Computed values

| Compound | Symmetry | System | Theory | Specific surface energy [J m-2] |
|---|---|---|---|---|
| NaBeP | P-6m2 | (11-20) surface, 14.6 Å film | MACE-MPA-0 (machine-learned potential) | 1.02 |
| Fe2CoPt(001) slab | P4/mmm, No. 123 | - | r2SCAN meta-GGA | 2.35 |
| ZrCu4Zn(331) slab | F-43m, No. 216 | - | r2SCAN meta-GGA | 1.91 |
| Tb6FeBi2(10-10) slab | P-62m, No. 189 | Tb termination above Bi and Tb | r²SCAN+rVV10 | 1.04 |
| AgPb3 | P4/mmm | (110) surface | r²SCAN+rVV10 | 0.59 |
| ilmenite-type NaNbO3(0001) slab | - | - | r2SCAN meta-GGA | 0.45 |
| Th2C(0001) slab | R-3m, No. 166 | - | r2SCAN meta-GGA | 0.73 |
| LaMgPd2Ge2(10-12) slab | P-3m1, No. 164 | Ge termination above LaMgPd2 | r2SCAN meta-GGA | 0.96 |